Simulation summary

At the r2SCAN+rVV10 level, triclinic Ag$_2$PbPuCl$_8$ (space group P$\bar{1}$) shows a valence-band effective DOS at 300 K of 2.2e+20 per cm³, an energy separation to the next valence band of the same spin of 0.05 eV and a splitting between the highest spin-up and highest spin-down valence states of 0.01 eV.
At the r2SCAN+U level, triclinic Cu$_2$NiTi$_3$(PO$_4$)$_6$ (space group P1) shows a valence-band effective DOS at 300 K of 3.1e+20 per cm³, an energy separation to the next valence band of the same spin of 0.11 eV and a splitting between the highest spin-up and highest spin-down valence states of 0.13 eV.
According to r2SCAN+rVV10, Y6IrI10 (space group P-1) has a valence-band effective DOS at 300 K of 1e+20 per cm³, an energy separation to the next valence band of the same spin of 0.07 eV and a splitting between the highest spin-up and highest spin-down valence states of 0.09 eV.
According to r²SCAN, rhombohedral LuNpO$_4$ (space group R$\bar{3}$m) has a valence-band effective DOS at 300 K of 4e+19 per cm³, an energy separation to the next valence band of the same spin of 0.55 eV and a splitting between the highest spin-up and highest spin-down valence states of 1.81 eV.